Within DFT-r2SCAN, Sm5Ir3 (P4/ncc) is found to have a mean Bader charge on samarium atoms of 1.32 e and a mean Bader charge on iridium atoms of -2.20 e.
Within DFT-HSE06, Mo1 Nb1 W8 (P-1, triclinic) (-3% (001) biaxial strain) is found to have a mean atomic volume of 15 Å³ per atom.